Simulation summary

## LaRhPN (P4/nmm)
r²SCAN results
orbital-resolved DOS at E_F for La 5d (eV⁻¹ per La atom): 0.46
orbital-resolved DOS at E_F for La 4f (eV⁻¹ per La atom): 0.10
orbital-resolved DOS at E_F for Rh 4d (eV⁻¹ per Rh atom): 0.79
orbital-resolved DOS at E_F for P 3p (eV⁻¹ per P atom): 0.19
orbital-resolved DOS at E_F for N 2p (eV⁻¹ per N atom): 0.068

## CeRu2Ge2 (I4/mmm)
r²SCAN results
orbital-resolved DOS at E_F for Ce 5d (eV⁻¹ per Ce atom): 0.41
orbital-resolved DOS at E_F for Ce 4f (eV⁻¹ per Ce atom): 0.96
orbital-resolved DOS at E_F for Ru 4d (eV⁻¹ per Ru atom): 0.46
orbital-resolved DOS at E_F for Ge 4s (eV⁻¹ per Ge atom): 0.032
orbital-resolved DOS at E_F for Ge 4p (eV⁻¹ per Ge atom): 0.18

## Ta13Nb3 (Amm2)
r²SCAN results
orbital-resolved DOS at E_F for Ta 5d (eV⁻¹ per Ta atom): 1.09
orbital-resolved DOS at E_F for Nb 4d (eV⁻¹ per Nb atom): 1.06

## tetragonal La₂Pt₄InGa₃ (P4̄m2, no. 115)
r²SCAN results
orbital-resolved DOS at E_F for Ga 4p (eV⁻¹ per Ga atom): 0.60

## SrPdGeN (P4/nmm)
r²SCAN results
orbital-resolved DOS at E_F for Sr 4d (eV⁻¹ per Sr atom): 0.15
orbital-resolved DOS at E_F for Pd 4d (eV⁻¹ per Pd atom): 0.16
orbital-resolved DOS at E_F for Ge 4s (eV⁻¹ per Ge atom): 0.042
orbital-resolved DOS at E_F for Ge 4p (eV⁻¹ per Ge atom): 0.32
orbital-resolved DOS at E_F for N 2p (eV⁻¹ per N atom): 0.21

## CsK4Cu3F12 (Im-3)
r²SCAN results
orbital-resolved DOS at E_F for Cu 3d (eV⁻¹ per Cu atom): 2.26
orbital-resolved DOS at E_F for F 2p (eV⁻¹ per F atom): 0.65

## monoclinic La₂PdZn (P2₁/m, no. 11)
r²SCAN results
orbital-resolved DOS at E_F for La 5d (eV⁻¹ per La atom): 1.12
orbital-resolved DOS at E_F for La 4f (eV⁻¹ per La atom): 0.11
orbital-resolved DOS at E_F for Pd 4d (eV⁻¹ per Pd atom): 0.14
orbital-resolved DOS at E_F for Zn 3d (eV⁻¹ per Zn atom): 0.010

## tetragonal CrAl₃ (I4/mmm, no. 139)
r²SCAN results
orbital-resolved DOS at E_F for Cr 3d (eV⁻¹ per Cr atom): 0.56
orbital-resolved DOS at E_F for Al 3p (eV⁻¹ per Al atom): 0.13